Calculated properties

Compound & Space group & System & Theory & Remark & Solution energy E_sol (elemental solute reference) [eV] \\
\hline
Ti3SiC2 & P63/mmc & dilute Hf solute & r2SCAN & it replaces Ti; with a chemical potential of -1.5 eV for the replaced atom & -1.30 \\
ordered Sn₀.₇₅Ge₀.₂₅ & P4̄m2, no. 115 & Ga as a dilute alloying solute & r2SCAN & it replaces Ge; with a chemical potential of 0.0 eV for the replaced atom & -0.12 \\